Computed values

Calculations on Rb2Cd2O3 (P21/c) with r²SCAN yield a formation energy of -1.26 eV/atom.
Calculations on ZrNbAl (I41md) with r²SCAN yield a formation energy of -0.36 eV/atom.